Simulation summary

[r2SCAN+rVV10] Zr2S3Se (Pm): conventional cell volume = 140.3 Å³, number of atoms in the cell = 6, volume per atom = 23.39 Å³